DFT results

MgSi2Se5 in C2/m
functional: r2SCAN+rVV10
density: 3.87 g cm⁻³
energy relative to competing phases: 46 meV per atom
E_coh: 3.83 eV/atom

MnRu4Al3 in Pmmm
functional: r2SCAN
unscreened intraband plasma energy: 4.85 eV
unscreened plasma energy (minimum over polarisation directions): 3.82 eV
energy of the lowest plasmon mode: 20.11 eV
localized surface plasmon resonance quality factor −ε1/ε2 at 633 nm: 0.17
fraction of incident sunlight absorbed by an opaque specimen: 40 %
visible transmittance T_vis at a film thickness of 10 nm: 33 %